First-principles data

formula & symmetry & functional & result \\
\hline
NaAu2 & P63/mmc, No. 194 & PET-MAD-S 1.6 (machine-learned potential) & volume of the unit cell (12 atoms) 244.7 Å³ \\
Na2Sr6Ni & Fm-3m & DFT-r2SCAN & cell volume 1690 Å³; number of atoms in the cell 36; volume per atom 46.94 Å³ \\
MgZnO2 & Pmc21 & DFT (LDA) & volume of the conventional unit cell 92.15 Å³; number of formula units Z 2 \\
DyBiSe3 & Pnma, No. 62 & r2SCAN+rVV10 & volume of the conventional unit cell (20 atoms) 522.2 Å³ \\
CTe2 & P42/mnm, No. 136 & r2SCAN+D3(BJ) & unit cell volume 218.3 Å³; number of atoms in the cell 6; volume per atom 36.38 Å³ \\
Nb3Ge & Pm-3m & DFT-PBE & volume of the unit cell (Z = 1) 69.67 Å³ \\
Li3Pd3InGaGe4 & Pbam & DFT-r2SCAN & unit cell volume (48 atoms) 779.5 Å³ \\
bcc Ag & - & DFT-r2SCAN & unit cell volume (2 atoms) 34.89 Å³ \\
Cu2CdSiS2Se2 & C2, No. 5 & r2SCAN+D4+SOC & unit cell volume 326.4 Å³; number of formula units Z 2 \\
Ge2N2O & Cmc21 & PET-OMat-S (machine-learned potential) & unit-cell volume 285.3 Å³; number of atoms in the cell 20 \\
MoIr2 & Cmcm, No. 63 & PET-OMat-S (machine-learned potential) & unit cell volume 177.0 Å³; number of formula units Z 4 \\
ZrTaN2 & P-6m2, No. 187 & DFT-PBE & volume of the conventional unit cell 53.28 Å³; number of formula units Z 1 \\
SrAlSbO4 & P21/c, No. 14 & DFT-r2SCAN & unit cell volume 418.6 Å³; number of formula units Z 4 \\
SiO2 & P212121, No. 19 & non-SCC DFTB (tight binding) & volume of the conventional unit cell (24 atoms) 324.5 Å³ \\
C4H8CdF4MoN2O4 & P3221, No. 154 & r2SCAN+rVV10 & unit cell volume (Z = 3) 748.1 Å³ \\
In2GaSb3 & P3m1, No. 156 & DFT-PBE & cell volume (Z = 1) 206.2 Å³ \\
Cu2MnSe4 & P-3m1, No. 164 & DFT-r2SCAN & volume of the unit cell 146.0 Å³; number of atoms in the cell 7 \\
Zn2Pt5Cu & I4/mmm, No. 139 & rVV10 & unit cell volume 244.8 Å³; number of atoms in the cell 16 \\
chalcopyrite BeSiN2 & I-42d, No. 122 & DFT-r2SCAN & volume of the unit cell (16 atoms) 133.1 Å³ \\
zinc-blende HgTe & - & BEEF-vdW & cell volume 306.6 Å³; number of formula units Z 4 \\
K2MgSnSe4 & I-42m, No. 121 & r2SCAN+rVV10 & cell volume 439.8 Å³; number of formula units Z 2 \\
ThO2 & Fm-3m & DFT-r2SCAN & cell volume (12 atoms) 175.8 Å³; volume per atom 14.65 Å³ \\
Ca3TbAlTi3O12 & Ia-3, No. 206 & B3LYP & cell volume V (Z = 8) 2078 Å³ \\
In4Te2SeS & P3m1, No. 156 & PBEsol+D3(BJ) & unit cell volume 236.2 Å³; number of formula units Z 1; volume per atom 29.52 Å³ \\